Calculations on NiZr₂Ge (space group P2₁/m) with PBEsol+DMFT yield a Sommerfeld coefficient γ of 8.676 mJ/(mol K²). With DFT-r2SCAN, we obtain for Tb2InGe2 (space group P4/mbm) a convex hull distance ΔE_hull of 0.0 meV atom⁻¹, a density of states at the Fermi energy of 0.44 per eV per atom, a bare electronic specific heat coefficient γ of 5.15 mJ/(mol K²) and a density ρ of 8.42 g/cm^3. Calculations on IrInO₄ (space group P2/c) with DFT-r2SCAN yield a convex hull distance ΔE_hull of 81 meV atom⁻¹, a cohesive energy per atom of 4.65 eV per atom, a density of states at the Fermi energy of 0.37 per eV per atom, a bare electronic specific heat coefficient γ of 5.22 mJ/(mol K²), a density ρ of 8.72 g/cm^3 and a spin-orbit-corrected formation energy per atom of -1.190 eV per atom. With DFT-r2SCAN, we obtain for Rh₄SbAs₃ (space group Pm) a convex hull distance ΔE_hull of 40 meV atom⁻¹, a cohesive energy per atom of 4.62 eV per atom, a density of states at the Fermi energy of 0.44 per eV per atom, a bare electronic specific heat coefficient γ of 8.32 mJ/(mol K²), a density ρ of 9.59 g/cm^3 and a spin-orbit-corrected formation energy per atom of -0.499 eV per atom.